First-principles data

With r²SCANh, we obtain for B4 Cd3 Mg3 O12 (R3, No. 146) a volume of the unit cell (hexagonal axes) of 757.0 Å³ and a number of atoms in the cell of 66.
With r²SCAN, we obtain for Pt2Ge3 (Pnma) a volume of the unit cell of 352.4 Å³ and a number of formula units Z of 4.
With RPBE, we obtain for Co3 Ge2 Si1 Ta3 (P6̄, No. 174) a volume of the unit cell (9 atoms) of 127.9 Å³ and a volume per atom of 14.21 Å³.
Calculations on K1 Na1 O1 (Cmmm, No. 65) with SevenNet-0+D3(BJ) (machine-learned potential) yield a volume of the unit cell (12 atoms) of 241.7 Å³ and a volume per atom of 20.14 Å³.